| Compound | Theory | Computed Eg(top layer) [eV] |
|---|---|---|
| tungsten diselenide/bismuth telluride heterobilayer | HSE06 with r2SCAN's spin-orbit shift | 1.72 |